Q: What does r²SCAN+rVV10 with HSE06 band edges give for BaTiO₃(112̄0) (R3m) deposited on SiGe(110) (F4̄3m)?
A: The ΔEv (BaTiO₃ relative to SiGe) is -3.47 eV and the ΔEc (BaTiO₃ relative to SiGe) is -0.814 eV.

Q: What does r²SCAN+rVV10 with HSE06 band edges give for ScAlN₂(110) (Pmc2₁) [wurtzite (10-10)] deposited on AlGaAs₂(100) (P4̄m2) [zincblende (110)]?
A: The ΔEv (ScAlN₂ relative to AlGaAs₂) is -1.45 eV and the ΔEc (ScAlN₂ relative to AlGaAs₂) is 1.01 eV.

Q: What does r²SCAN+rVV10 with HSE06 band edges give for Fm-3m PbSe(100) on P42/mnm FeGa3(001)?
A: The ΔEv (PbSe relative to FeGa₃) is 0.28 eV.

Task: estimate the r²SCAN+rVV10 with HSE06 band edges result for PbSe(100) (Fm3̄m) deposited on B₄C(010) (Cm).
Answer: ΔEv (PbSe relative to B₄C) 1.47 eV

Task: estimate the r²SCAN+rVV10 with HSE06 band edges result for P2/c LuTaO4(11-1) on Pnnm CaBr2(100).
Answer: ΔEv (LuTaO₄ relative to CaBr₂) -1.08 eV and ΔEc (LuTaO₄ relative to CaBr₂) -1.26 eV

Q: What does r²SCAN+rVV10 with HSE06 band edges give for AlInP₂(100) (P4̄m2) [zincblende (110)] deposited on BN(0001) (P6₃/mmc)?
A: The ΔEv (AlInP₂ relative to BN) is 1.22 eV and the ΔEc (AlInP₂ relative to BN) is -2.11 eV.

Task: estimate the r²SCAN+rVV10 with HSE06 band edges result for RbF(100) (Fm3̄m) deposited on Ba₃V₂O₈(011̄2) (R3̄m).
Answer: ΔEv (RbF relative to Ba₃V₂O₈) -1.25 eV and ΔEc (RbF relative to Ba₃V₂O₈) 1.15 eV

Q: What does r²SCAN+rVV10 with HSE06 band edges give for ZnTiO₃(0001) (R3̄) deposited on ZrS₂(0001) (P3̄m1)?
A: The ΔEv (ZnTiO₃ relative to ZrS₂) is 0.41 eV and the ΔEc (ZnTiO₃ relative to ZrS₂) is 3.50 eV.

Task: estimate the r²SCAN+rVV10 with HSE06 band edges result for Cmc21 Si2N2O(010) on P-3m1 SrMg2Bi2(10-11).
Answer: ΔEv (Si₂N₂O relative to SrMg₂Bi₂) -3.39 eV and ΔEc (Si₂N₂O relative to SrMg₂Bi₂) 2.70 eV

Task: estimate the r²SCAN+rVV10 with HSE06 band edges result for BN(0001) (P6₃/mmc) deposited on ZnSiO₃(110) (C2/c).
Answer: ΔEv (BN relative to ZnSiO₃) 2.96 eV and ΔEc (BN relative to ZnSiO₃) 2.93 eV

Q: What does r²SCAN+rVV10 with HSE06 band edges give for Cu₂MgSiS₄(010) (Pmn2₁) deposited on Li₂CeN₂(0001) (P3̄m1)?
A: The ΔEv (Cu₂MgSiS₄ relative to Li₂CeN₂) is -0.249 eV and the ΔEc (Cu₂MgSiS₄ relative to Li₂CeN₂) is 0.180 eV.

Task: estimate the r²SCAN+rVV10 with HSE06 band edges result for Ge₂ON₂(110) (Cmc2₁) deposited on SiO₂(101) (P4₁2₁2).
Answer: ΔEv (Ge₂ON₂ relative to SiO₂) 0.986 eV and ΔEc (Ge₂ON₂ relative to SiO₂) -2.11 eV